{"formula": "Ba3Er2Cu2PtO10", "sg": "C2/m, no. 12", "xc": "r²SCAN+U", "net magnetic moment excluding 4f moments [μB per formula unit]": 0.00}
{"formula": "Er3BeCrS7", "sg": "P6_3, no. 173", "xc": "DFT (r2SCAN)", "net magnetic moment excluding 4f moments [μB per formula unit]": 0.00}
{"formula": "Nd5Fe2B6", "sg": "R-3m", "xc": "DFT (r2SCAN)", "net magnetic moment excluding 4f moments [μB per formula unit]": 0.00}